Simulation summary

Q: What does r²SCAN+rVV10 give for Cs₇NbIn₃As₅ (P1̄, No. 2)?
A: The electron effective mass is 2.00 electron masses.

Q: What does DFT-r2SCAN give for KCeON (R3m, No. 160)?
A: The electron effective mass is 15.00 electron masses.